We ran r2SCAN on ScZrCS [P63mc] and found that its single-crystal elastic constant C11 is 299 GPa, its single-crystal elastic constant C12 is 79.9 GPa, its single-crystal elastic constant C13 is 78.0 GPa, its single-crystal elastic constant C33 is 304 GPa and its single-crystal elastic constant C44 is 116 GPa. When LaAu6Al [P4/mmm] is calculated with r2SCAN, the Al 3p electron count per atom (filled states) is 2.4 and the occupied Al 3p band center relative to the Fermi level is -4.27 eV. We ran r2SCAN+rVV10 on ZnTe (zinc telluride) [Cmcm] and found that its ε_2^inter(3 eV) is 14 and its ε_2^inter(5 eV) is 10. When Ag4Cd2Si2SeSTe6 [P1] is calculated with MACE-MPA-0 (machine-learned potential), the formation enthalpy is -0.25 eV per atom. We ran r2SCAN on Sc5PdGa2 [I4/mcm] and found that its bare intraband plasma frequency ħω_p is 1.77 eV, its smallest eigenvalue of the unscreened plasma frequency tensor is 1.54 eV, its lowest plasmon excitation energy is 13.67 eV, its −Re(ε)/Im(ε) at a wavelength of 633 nm is 0.40, its α_s (opaque sample) is 43 % and its visible transmittance T_vis at a film thickness of 10 nm is 39 %. When K2HgSiSe4 [I-42m] (+2.4% uniaxial strain along [001]) is calculated with PBEsol, the static dielectric constant ε_0 is 11.7. When V3Se5 [P-1] is calculated with r2SCAN+rVV10, the highest magnetic moment on any atom is 1.87 μ_B, the μ_0M is 0.37 T, the magnitude of the spin polarisation P at the Fermi energy is 97 % and the energy change from FM to the most stable non-FM ordering is 13 meV per magnetic atom. When RhAuCd2In2 [P4mm] (1 + 1 superlattice) is calculated with LDA (remark: doubtful: it includes the strain energy of another functional's geometry), the formation enthalpy is -0.15 eV per atom. We ran r2SCAN on Sr2Pd5Ga5 [Pmmm] and found that its ε_2^inter(0.5 eV) is 101, its ε_2^inter(0.75 eV) is 63, its ε_2^inter(1 eV) is 32, its ε_2^inter(1.25 eV) is 18, its ε_2^inter(1.5 eV) is 12 and its ε_2^inter(2 eV) is 9.8. When Ti4ZnC2Sb [P-6m2] is calculated with r2SCAN, the first-neighbor distance r(Ti–C) is 2.13 Å, the first-neighbor distance r(Ti–Zn) is 2.86 Å and the first-neighbor distance r(Ti–Sb) is 2.89 Å. When electrons in Tl2HgSnTe4 [I-42m] is calculated with r2SCAN+SOC (remark: The undoped crystal's own electrons and holes change the coefficient by 10 μV/K or more up to 10¹⁸ per cm³ at 300 K, up to 10¹⁹ at 600 K and up to 10¹⁹ at 900 K, and the second set's often at heavier doping and lower temperature too. Those values hang on the gap, and on giving electrons and holes the same relaxation time. r2SCAN usually makes a gap too narrow. HSE06 gives these bands a gap of 0.38 eV), the peak τ-scaled power factor σS²/τ at 300 K is 9.8 ×10¹⁰ W/(m K² s), the peak τ-scaled power factor σS²/τ at 600 K is 27 ×10¹⁰ W/(m K² s) and the peak τ-scaled power factor σS²/τ at 900 K is 44 ×10¹⁰ W/(m K² s). We ran HSE06 on Ti5In [P-62m] (+1% biaxial strain in the (0001) plane) and found that its minimum optical phonon frequency ω_min at the Γ point (imaginary modes negative) is 110.1 1/cm. We ran r2SCAN on HfRh5Zn2 [I4/mmm] and found that its shear elastic modulus is 97.7 GPa, its E-modulus is 255 GPa, its Poisson ratio (ν) is 0.30, its calculated density is 12 g/cm³, its bulk modulus is 215 GPa and its A^U is 0.94. When SrPu(PO4)2 [C2/m] is calculated with r2SCAN, the electron DOS effective mass is 20 m₀, the N_c at 300 K is 2.3e+21 cm^-3, the energy distance to the next-lowest conduction band with the same spin orientation is 0.53 eV, the spin splitting between the conduction band edges is 0.92 eV, the hole effective mass is 12 m₀ and the density-of-states mass m_d* for holes is 11 m₀. We ran r2SCAN+rVV10 on Pa2InSb3 [P-4m2] and found that its formation enthalpy is -0.57 eV per atom. We ran r2SCAN+rVV10 with HSE06 band edges on the MnTe(10-10) [P63/mmc]/GdInO3(10-10) [P63cm] interface (remark: 4f levels left out) and found that its VBO (MnTe − GdInO3) is 0.90 eV and its CBO (MnTe − GdInO3) is -1.57 eV. When Zn2Sc3SbS8 [R-3m] is calculated with HSE06, the theoretical lowest direct bandgap is 1.80 eV, the calculated density is 3.57 g/cm³ and the energy above the lowest-energy combination of other phases is 38 meV/atom. We ran PBEsol on Rh3Pd3Zn3InGa2 [Cmm2] (at 2 GPa) and found that its minimum optical phonon frequency ω_min at the Γ point (imaginary modes negative) is 59.63 1/cm. We ran PBEsol+DMFT on substitutional Hg on the Cu site in K2NaCuF6 [Fm-3m] (1 in 4) and found that its maximum long-time d-shell magnetic moment in the paramagnetic phase is 1.794 μ_B and its largest instantaneous d-shell magnetic moment is 1.842 μ_B. When HfTi3O8 [P-4m2] is calculated with HSE06+D3, the theoretical VBM–CBM gap is 3.67 eV. When AgGeBi [P3m1] is calculated with r2SCAN (remark: doubtful: the cell's symmetry or starting geometry may have kept it from a lower structure), the cell volume per atom is 23.9 Å³/atom. When holes in V2WO8 [Cm] is calculated with HSE06+SOC, the peak τ-scaled power factor σS²/τ at 300 K is 9.4 ×10¹⁰ W/(m K² s), the peak τ-scaled power factor σS²/τ at 600 K is 28 ×10¹⁰ W/(m K² s) and the peak τ-scaled power factor σS²/τ at 900 K is 44 ×10¹⁰ W/(m K² s). We ran HSE06 on the (110) surface plane of FeN4 (iron tetranitride) [P-1] (3.6 Å film) and found that its net magnetization is 0.40 Bohr magnetons per atom. When NbTcO4 [I41md] is calculated with r2SCAN, the highest magnetic moment on any atom is 1.03 μ_B, the μ_0M is 0.00 T and the energy change from FM to the most stable non-FM ordering is -205 meV per magnetic atom. When Fe7Ni2 [P-3m1] is calculated with r2SCAN, the ε_2^inter(3 eV) is 14 and the ε_2^inter(5 eV) is 5.9. We ran r2SCAN on NaSbSSe [R3m] and found that its electron band mass is 0.21 m₀. We ran derived from a search for surface states (r2SCAN) on SrAl4O7 (strontium dialuminate) [C2/c] (remark: may differ on a face or cut of like energy) and found that its surface-to-bulk band gap ratio (semilocal DFT) is 85 %. We ran HSE06 on substitutional In on the C site in 4H-carborundum (site 2b at 1/3 2/3 0.44) (remark: further charges may be stable) and found that its (3+/2+) charge transition level above the VBM is 0.44 eV, its (3+/2+) charge transition level below the CBM is 2.70 eV, its (2+/+) charge transition level above the VBM is 1.02 eV, its (2+/+) charge transition level below the CBM is 2.12 eV, its (+/0) charge transition level above the VBM is 1.65 eV and its (+/0) charge transition level below the CBM is 1.49 eV. We ran r2SCAN on NiRu2Al3 [P-3m1] and found that its theoretical VBM–CBM gap is 0.00 eV. We ran r2SCAN+U+rVV10 on K2SrMnCl6 [P21/c] and found that its E_above_hull is 31 meV/atom and its calculated density is 2.62 g/cm³. When holes in ZrCoBi [F-43m] is calculated with PBEsol on HSE06 bands+SOC, the drift mobility at 300 K is 130 cm2/V·s, the weighted mobility (T = 300 K) is 180 cm2/V·s, the diffusion constant at 300 K is 3.4 cm²/s, the momentum scattering time (300 K) is 63 fs, the acoustic-phonon resistivity share ρ_ac/ρ to the nearest 5% is 20 and the 300 K effective mass for conductivity calculations is 0.83 m₀. When CrVO2Br2 [Pmm2] is calculated with r2SCAN+U+rVV10, the principal EFG component V_zz at the Cr site is -4.37 ×10²¹ V/m², the Cr-site field-gradient asymmetry parameter is 0.12, the modulus of the chromium nuclear quadrupole coupling e²Qq/h is 15.8 MHz, the highest Cr NQR frequency is 7.94 MHz, the principal EFG component V_zz at the V site is -6.03 ×10²¹ V/m² and the V-site field-gradient asymmetry parameter is 0.53.